Simulation summary

r²SCAN+rVV10 gives La2GeI2 in P-3m1 a second-order elastic constant C$_{11}$ of 59.2 GPa, a second-order elastic constant C$_{12}$ of 18.3 GPa, a second-order elastic constant C$_{13}$ of 11.9 GPa, a second-order elastic constant C$_{33}$ of 30.2 GPa, a second-order elastic constant C$_{44}$ of 8.1 GPa and a second-order elastic constant C$_{14}$ of -0.8 GPa.
r²SCAN+rVV10 predicts that C$_8$H$_{16}$N$_2$O$_2$ in P2$_1$/c has a second-order elastic constant C$_{11}$ of 40.2 GPa, a second-order elastic constant C$_{12}$ of 2.5 GPa, a second-order elastic constant C$_{13}$ of 3.9 GPa, a second-order elastic constant C$_{22}$ of 23.4 GPa, a second-order elastic constant C$_{23}$ of 10.4 GPa and a second-order elastic constant C$_{33}$ of 16.9 GPa.
r²SCAN+U gives InAlCrF$_6$ in C2 a second-order elastic constant C$_{46}$ of -3.1 GPa.
DFT (r2SCAN) predicts that La2MnScS6 in P21/c has a second-order elastic constant C$_{11}$ of 96.5 GPa, a second-order elastic constant C$_{12}$ of 57.5 GPa, a second-order elastic constant C$_{13}$ of 55.2 GPa, a second-order elastic constant C$_{22}$ of 120 GPa, a second-order elastic constant C$_{23}$ of 52.9 GPa and a second-order elastic constant C$_{33}$ of 140 GPa.
DFT (r2SCAN) gives rock-salt thulium monoarsenide in Fm$\bar{3}$m a second-order elastic constant C$_{11}$ of 206 GPa, a second-order elastic constant C$_{12}$ of 27.4 GPa and a second-order elastic constant C$_{44}$ of 49.8 GPa.
DFT (r2SCAN) gives Sr$_2$Cu(AsO$_4$)$_2$ in C2/m a second-order elastic constant C$_{46}$ of 1.6 GPa.
DFT (r2SCAN) gives ZnNbF$_6$ in P$\bar{1}$ a second-order elastic constant C$_{11}$ of 32.3 GPa, a second-order elastic constant C$_{12}$ of -4.9 GPa, a second-order elastic constant C$_{13}$ of 17.8 GPa, a second-order elastic constant C$_{22}$ of 41.2 GPa, a second-order elastic constant C$_{23}$ of 24.5 GPa and a second-order elastic constant C$_{33}$ of 78.0 GPa.
DFT (r2SCAN) predicts that TiCrGe in Pnma has a second-order elastic constant C$_{11}$ of 230 GPa, a second-order elastic constant C$_{12}$ of 87.0 GPa, a second-order elastic constant C$_{13}$ of 52.6 GPa, a second-order elastic constant C$_{22}$ of 147 GPa, a second-order elastic constant C$_{23}$ of 73.5 GPa and a second-order elastic constant C$_{33}$ of 260 GPa.